Computed values

Compound  Symmetry  Method  Highest mode slope [cm-1/GPa]  Highest mode Gruneisen parameter  Least Gruneisen parameter of modes from 50 cm-1  Bulk modulus [GPa]
SnGeVO6  P42nm  r2SCAN+U  5.4  1.59  -4.3  238
LaAl4  I4/mmm  r2SCAN meta-GGA  7.2  1.39  1.29  72